Simulation summary

Crystal; Symmetry; Case; Method; Remark; Result
HfS3 (hafnium trisulphide); Cmcm; vacant hafnium site, under the most favorable growth conditions for the defect; r²SCAN+rVV10 with HSE06 band edges; further charges may be stable; "formation energy in the +2 charge state with the Fermi level at the valence band maximum 2.27 eV; formation energy in the +1 charge state with the Fermi level at the valence band maximum 2.42 eV; formation energy in the 0 charge state with the Fermi level at the valence band maximum 3.46 eV; formation energy in the -1 charge state with the Fermi level at the valence band maximum 3.68 eV; formation energy in the -2 charge state with the Fermi level at the valence band maximum 4.99 eV; formation energy in the -3 charge state with the Fermi level at the valence band maximum 6.97 eV"
AgPSi; R3m; -; r2SCAN meta-GGA; -; "effective mass of electrons in the (001) plane 0.18 m0; electron effective mass along c 0.22 m0"
HfInTiZn; P4mm; -; r2SCAN meta-GGA; -; average interband ε₂ between 800 and 2500 nm 34
BrIrS2; R-3m; -; r²SCAN shifted to the HSE06 gap; -; "calculated onset energy in excess of the band gap Eg 0.53 eV; photon energy at which the direct absorption coefficient reaches 10 μm⁻¹ 2.19 eV; ideal PCE at 0.5 μm absorber thickness (direct transitions only) 14.4 %"
CaCuIn2; Cmcm; -; DFT (PBEsol); -; DOS within ~0.2 eV of EF 0.305 states/eV per atom
AcO6UY; P-31c; -; r2SCAN meta-GGA; -; "m* of holes parallel to the (001) plane 9.4 m0; hole effective mass along the c axis 1.7 m0"
AlLaPbS4; P2_1/m; -; PET-MAD-S 1.6 (machine-learned potential); -; average volume per atom 25 Å^3/atom
half-Heusler GaLiSi; -; electron carriers; HSE06 with spin–orbit coupling; -; "S at carrier concentration 1e+18 cm⁻³ and T = 300 K -479 uV/K; S at carrier concentration 1e+19 cm⁻³ and T = 300 K -284 uV/K; S at carrier concentration 1e+20 cm⁻³ and T = 300 K -113 uV/K; S at carrier concentration 1e+21 cm⁻³ and T = 300 K -38 uV/K"